r2SCAN+U gives Cs2AgCeCl6 [Fm-3m] a highest nuclear quadrupole resonance frequency of chlorine of 4.42 MHz.
r2SCAN meta-GGA predicts that SrAg3Ti4O12 [Im-3] has a highest nuclear quadrupole resonance frequency of titanium of 1.35 MHz, a principal EFG component Vzz at the O site of 4.48 ×10²¹ V/m², an electric field gradient asymmetry η at the oxygen nucleus of 0.89, a magnitude of e²qQ/h at the O site of 2.77 MHz and a highest nuclear quadrupole resonance frequency of oxygen of 0.746 MHz.
r2SCAN meta-GGA predicts that As1 C1 Sc2 [P6₃/mmc] has a highest nuclear quadrupole resonance frequency of arsenic of 82.3 MHz.
r2SCAN+rVV10 predicts that BaCaCuAl [R3m] has a highest nuclear quadrupole resonance frequency of aluminum of 1.50 MHz.